La5GeSi2 (Fmmm), neutral Si vacancy, 32-atom cell
functional: r2SCAN meta-GGA
largest displacement of a host atom: 0.196 Å

Sr3O6As (#36)
functional: r2SCAN and HSE06
remark: signs depend on the cell's orientation
piezoelectric modulus d15: 2.5 pC/N
piezoelectric modulus d24: -3.3 pC/N
piezoelectric modulus d31: 0.7 pC/N
piezoelectric modulus d32: -3.0 pC/N
piezoelectric modulus d33: -2.5 pC/N